Calculated properties

Within PET-MAD-S 1.6 (machine-learned potential), Ag3PSe4 [Pmn21, #31] is found to have a cell volume V (Z = 2) of 389.1 Å³.
3R-niobium diselenide was studied in HSE06+D3(BJ), where its cell volume V (hexagonal axes) equals 181.9 Å³ and its number of atoms in the cell equals 9.
AlRh2Nb [Fm-3m, #225] was studied in DFT-PBEsol, where its cell volume V (Z = 4) equals 236.4 Å³.
Within DFT (r2SCAN), titanium dioxide [P42/nmc, #137] is found to have a cell volume V (6 atoms) of 58.97 Å³ and a volume per atom of 9.828 Å³.
Rb6O2ClBr [Cmmm] was studied in DFT-PBEsol, where its cell volume V (20 atoms) equals 625.5 Å³.
Within hybrid DFT (HSE06), SnSi3Ge2N8 [Pm, #6] is found to have a cell volume V of 167.2 Å³, a number of formula units Z of 1 and a volume per atom of 11.94 Å³.
face-centered cubic cobalt was studied in EAM (force field), where its cell volume V equals 45.28 Å³, its number of atoms in the cell equals 4 and its volume per atom equals 11.32 Å³.
AlCoMn2 [P4mm, #99] was studied in DFT-PBEsol (remark: doubtful), where its cell volume V equals 45.01 Å³ and its number of atoms in the cell equals 4.
Within DFT-PBE, ZrTaVSi6 [P2] is found to have a cell volume V of 132.9 Å³ and a number of atoms in the cell of 9.
Within DFT (r2SCAN), VHfCuO5 [Cmc21, #36] is found to have a cell volume V of 385.9 Å³, a number of atoms in the cell of 32 and a volume per atom of 12.06 Å³.
InLiRb2F6 [Fm-3m, #225] was studied in PBE0, where its cell volume V (Z = 4) equals 604.8 Å³.
Al2GaZr [I4/mmm, #139] was studied in PET-OMat-S (machine-learned potential), where its cell volume V equals 141.9 Å³, its number of atoms in the cell equals 8 and its volume per atom equals 17.74 Å³.
InHgCuTe3 [P1, #1] was studied in DFT (r2SCAN), where its cell volume V equals 191.8 Å³, its number of atoms in the cell equals 6 and its volume per atom equals 31.97 Å³.
Within DFT (r2SCAN), AgBS2 [C2/m, #12] is found to have a cell volume V of 288.2 Å³, a number of atoms in the cell of 16 and a volume per atom of 18.01 Å³.
cesium silver bismuth bromide [Fm-3m, #225] was studied in DFT (r2SCAN), where its cell volume V equals 1458 Å³ and its number of formula units Z equals 4.
Mn2YGe2 [I4/mmm, #139] was studied in DFT (r2SCAN), where its cell volume V (Z = 2) equals 181.4 Å³ and its volume per atom equals 18.14 Å³.